Computed values

Task: estimate the r2SCAN result for TlBa3RhO6 (space group R-3c).
Answer: formation energy relative to the convex hull 0.0 meV/atom, cohesive energy 4.89 eV atom⁻¹, density 7.60 g/cm³ and energy of formation including the spin-orbit interaction -2.097 eV atom⁻¹